{"formula": "Sr2Cu3Si", "sg": "Pmm2, orthorhombic", "xc": "r2SCAN", "states at the Fermi level per eV per atom of its element (Sr 4d)": 0.56, "states at the Fermi level per eV per atom of its element (Cu 3d)": 0.13, "states at the Fermi level per eV per atom of its element (Si 3p)": 1.07}
{"formula": "BaRh2Ge2", "sg": "Fddd, orthorhombic", "xc": "r2SCAN", "states at the Fermi level per eV per atom of its element (Ba 5d)": 0.43, "states at the Fermi level per eV per atom of its element (Rh 4d)": 0.65, "states at the Fermi level per eV per atom of its element (Ge 4s)": 0.041, "states at the Fermi level per eV per atom of its element (Ge 4p)": 0.38}
{"formula": "Au2GeTe3", "sg": "Cmc21, orthorhombic", "xc": "r2SCAN+rVV10", "states at the Fermi level per eV per atom of its element (Au 5d)": 0.018, "states at the Fermi level per eV per atom of its element (Ge 4s)": 0.032, "states at the Fermi level per eV per atom of its element (Ge 4p)": 0.016, "states at the Fermi level per eV per atom of its element (Te 5s)": 0.002, "states at the Fermi level per eV per atom of its element (Te 5p)": 0.053}
{"formula": "Co4Pt", "sg": "Imma, orthorhombic", "xc": "r2SCAN", "states at the Fermi level per eV per atom of its element (Co 3d)": 0.63, "states at the Fermi level per eV per atom of its element (Pt 5d)": 0.20}
{"formula": "Ca2Pt2Zn15", "sg": "R-3m", "xc": "r2SCAN", "states at the Fermi level per eV per atom of its element (Ca 3d)": 0.44, "states at the Fermi level per eV per atom of its element (Pt 5d)": 0.18, "states at the Fermi level per eV per atom of its element (Zn 3d)": 0.007}
{"formula": "PrFe2Ge2", "sg": "I4/mmm, tetragonal", "xc": "r2SCAN", "states at the Fermi level per eV per atom of its element (Pr 5d)": 0.39, "states at the Fermi level per eV per atom of its element (Fe 3d)": 0.72, "states at the Fermi level per eV per atom of its element (Ge 4s)": 0.016, "states at the Fermi level per eV per atom of its element (Ge 4p)": 0.16}
{"formula": "CaIrB", "sg": "Cmce, orthorhombic", "xc": "r2SCAN", "states at the Fermi level per eV per atom of its element (Ca 3d)": 0.14, "states at the Fermi level per eV per atom of its element (Ir 5d)": 0.23, "states at the Fermi level per eV per atom of its element (B 2p)": 0.32}
{"formula": "ScPt4In3", "sg": "I4/mmm, tetragonal", "xc": "r2SCAN", "states at the Fermi level per eV per atom of its element (Sc 3d)": 0.35, "states at the Fermi level per eV per atom of its element (Pt 5d)": 0.21, "states at the Fermi level per eV per atom of its element (In 5s)": 0.057, "states at the Fermi level per eV per atom of its element (In 5p)": 0.19}
{"formula": "Ni2CoSe4", "sg": "C2/m, monoclinic", "xc": "r2SCAN", "states at the Fermi level per eV per atom of its element (Ni 3d)": 0.32, "states at the Fermi level per eV per atom of its element (Co 3d)": 0.55, "states at the Fermi level per eV per atom of its element (Se 4p)": 0.32}
{"formula": "VW", "sg": "Cmmm", "xc": "r2SCAN", "states at the Fermi level per eV per atom of its element (V 3d)": 1.19, "states at the Fermi level per eV per atom of its element (W 5d)": 0.41}
{"formula": "SrAuGa", "sg": "P63/mmc", "xc": "r2SCAN", "states at the Fermi level per eV per atom of its element (Sr 4d)": 0.40, "states at the Fermi level per eV per atom of its element (Au 5d)": 0.098, "states at the Fermi level per eV per atom of its element (Ga 4s)": 0.038, "states at the Fermi level per eV per atom of its element (Ga 4p)": 0.98}
{"formula": "V5SiB2 T2 phase", "xc": "r2SCAN", "states at the Fermi level per eV per atom of its element (V 3d)": 0.60, "states at the Fermi level per eV per atom of its element (Si 3p)": 0.035, "states at the Fermi level per eV per atom of its element (B 2p)": 0.055}
{"formula": "Zr2PdPt9", "sg": "P4/mmm", "xc": "r2SCAN", "states at the Fermi level per eV per atom of its element (Zr 4d)": 0.32, "states at the Fermi level per eV per atom of its element (Pd 4d)": 1.10, "states at the Fermi level per eV per atom of its element (Pt 5d)": 0.75}
{"formula": "BaCu6As4", "sg": "I4/mmm, tetragonal", "xc": "r2SCAN", "states at the Fermi level per eV per atom of its element (Ba 5d)": 0.25, "states at the Fermi level per eV per atom of its element (Cu 3d)": 0.23, "states at the Fermi level per eV per atom of its element (As 4s)": 0.021, "states at the Fermi level per eV per atom of its element (As 4p)": 0.65}
{"formula": "SrCaAl2", "sg": "Cmcm, orthorhombic", "xc": "r2SCAN", "states at the Fermi level per eV per atom of its element (Sr 4d)": 0.55, "states at the Fermi level per eV per atom of its element (Ca 3d)": 0.30, "states at the Fermi level per eV per atom of its element (Al 3p)": 0.21}
{"formula": "SrMgAgAu2", "sg": "I-4m2, tetragonal", "xc": "r2SCAN", "states at the Fermi level per eV per atom of its element (Sr 4d)": 0.46, "states at the Fermi level per eV per atom of its element (Ag 4d)": 0.035, "states at the Fermi level per eV per atom of its element (Au 5d)": 0.049}
{"formula": "YPd3Sb2", "sg": "C2/m, monoclinic", "xc": "r2SCAN", "states at the Fermi level per eV per atom of its element (Y 4d)": 0.47, "states at the Fermi level per eV per atom of its element (Pd 4d)": 0.25, "states at the Fermi level per eV per atom of its element (Sb 5s)": 0.024, "states at the Fermi level per eV per atom of its element (Sb 5p)": 0.35}
{"formula": "K4Sb3", "sg": "Cmcm", "xc": "r2SCAN+rVV10", "states at the Fermi level per eV per atom of its element (Sb 5s)": 0.003, "states at the Fermi level per eV per atom of its element (Sb 5p)": 0.51}
{"formula": "GdYRu2Si4", "sg": "Pm", "xc": "r2SCAN", "states at the Fermi level per eV per atom of its element (Gd 5d)": 0.54, "states at the Fermi level per eV per atom of its element (Gd 4f)": 0.046, "states at the Fermi level per eV per atom of its element (Y 4d)": 0.55, "states at the Fermi level per eV per atom of its element (Ru 4d)": 0.40, "states at the Fermi level per eV per atom of its element (Si 3p)": 0.20}
{"formula": "Ca5Ir2Bi", "sg": "I4/mcm, tetragonal", "xc": "r2SCAN", "states at the Fermi level per eV per atom of its element (Ca 3d)": 0.24, "states at the Fermi level per eV per atom of its element (Ir 5d)": 0.22, "states at the Fermi level per eV per atom of its element (Bi 6s)": 0.033, "states at the Fermi level per eV per atom of its element (Bi 6p)": 0.19}
{"formula": "KAg2MoBr8", "sg": "P-1, triclinic", "xc": "r2SCAN+U+rVV10", "states at the Fermi level per eV per atom of its element (Ag 4d)": 0.38, "states at the Fermi level per eV per atom of its element (Mo 4d)": 0.56, "states at the Fermi level per eV per atom of its element (Br 4p)": 0.47}
{"formula": "La5Mg4Al", "sg": "P4/mmm", "xc": "r2SCAN", "states at the Fermi level per eV per atom of its element (La 5d)": 1.07, "states at the Fermi level per eV per atom of its element (La 4f)": 0.11, "states at the Fermi level per eV per atom of its element (Al 3p)": 0.55}
{"formula": "FePd8Ga2", "sg": "C2/m", "xc": "r2SCAN", "states at the Fermi level per eV per atom of its element (Fe 3d)": 0.99, "states at the Fermi level per eV per atom of its element (Pd 4d)": 0.30, "states at the Fermi level per eV per atom of its element (Ga 4s)": 0.086, "states at the Fermi level per eV per atom of its element (Ga 4p)": 0.32}
{"formula": "V4CoIr4", "sg": "I4/mmm", "xc": "r2SCAN", "states at the Fermi level per eV per atom of its element (V 3d)": 1.09, "states at the Fermi level per eV per atom of its element (Co 3d)": 0.47, "states at the Fermi level per eV per atom of its element (Ir 5d)": 0.32}
{"formula": "VMnAlC", "sg": "P-3m1, trigonal", "xc": "r2SCAN", "states at the Fermi level per eV per atom of its element (V 3d)": 1.02, "states at the Fermi level per eV per atom of its element (Mn 3d)": 0.54, "states at the Fermi level per eV per atom of its element (Al 3p)": 0.12, "states at the Fermi level per eV per atom of its element (C 2p)": 0.042}
{"formula": "Hf2TiS4", "sg": "C2/m, monoclinic", "xc": "r2SCAN", "states at the Fermi level per eV per atom of its element (Hf 5d)": 0.48, "states at the Fermi level per eV per atom of its element (Ti 3d)": 1.12, "states at the Fermi level per eV per atom of its element (S 3p)": 0.060}
{"formula": "Sr3Pt2Sn3", "sg": "C2/m, monoclinic", "xc": "r2SCAN", "states at the Fermi level per eV per atom of its element (Sr 4d)": 0.32, "states at the Fermi level per eV per atom of its element (Pt 5d)": 0.27, "states at the Fermi level per eV per atom of its element (Sn 5s)": 0.046, "states at the Fermi level per eV per atom of its element (Sn 5p)": 0.63}
{"formula": "Mg2ZnAl2", "sg": "C2/c, monoclinic", "xc": "r2SCAN", "states at the Fermi level per eV per atom of its element (Zn 3d)": 0.009, "states at the Fermi level per eV per atom of its element (Al 3p)": 0.28}
{"formula": "Sb2F13", "sg": "P-1, triclinic", "xc": "r2SCAN+rVV10", "states at the Fermi level per eV per atom of its element (Sb 5s)": 0.00, "states at the Fermi level per eV per atom of its element (Sb 5p)": 0.002, "states at the Fermi level per eV per atom of its element (F 2p)": 0.60}
{"formula": "YFeB14", "sg": "Imma, orthorhombic", "xc": "r2SCAN", "states at the Fermi level per eV per atom of its element (Y 4d)": 0.32, "states at the Fermi level per eV per atom of its element (Fe 3d)": 0.34, "states at the Fermi level per eV per atom of its element (B 2p)": 0.045}
{"formula": "Ca3Rh2In3", "sg": "P-62m, hexagonal", "xc": "r2SCAN", "states at the Fermi level per eV per atom of its element (Ca 3d)": 0.27, "states at the Fermi level per eV per atom of its element (Rh 4d)": 0.62, "states at the Fermi level per eV per atom of its element (In 5s)": 0.071, "states at the Fermi level per eV per atom of its element (In 5p)": 0.63}
{"formula": "Y2Mn3FeGe4", "sg": "P-4m2, tetragonal", "xc": "r2SCAN", "states at the Fermi level per eV per atom of its element (Y 4d)": 0.51, "states at the Fermi level per eV per atom of its element (Mn 3d)": 0.60, "states at the Fermi level per eV per atom of its element (Fe 3d)": 0.86, "states at the Fermi level per eV per atom of its element (Ge 4s)": 0.020, "states at the Fermi level per eV per atom of its element (Ge 4p)": 0.15}